* Ag<sub>2</sub>MnO<sub>3</sub> (R-3m, No. 166): r2SCAN+U density 6.38 g/cm³, energy above competing phases 162 meV/atom, states at Fermi level 0.14 per eV per atom
* IrAlSi (F-43m, No. 216): r²SCAN density 8.64 g/cm³, cohesive energy 5.80 eV/atom, states at Fermi level 0.52 per eV per atom
* FeAlF<sub>5</sub> (Immm, No. 71): r2SCAN+U density 3.57 g/cm³, energy above competing phases 15 meV/atom
* HgGa<sub>2</sub>Se<sub>4</sub> (I-42m, No. 121): r2SCAN+rVV10 density 6.16 g/cm³, energy above competing phases 14 meV/atom, cohesive energy 3.10 eV/atom [observed: HgGa2Se4 (defect chalcopyrite, I-4): density = 6.18 g/cm³]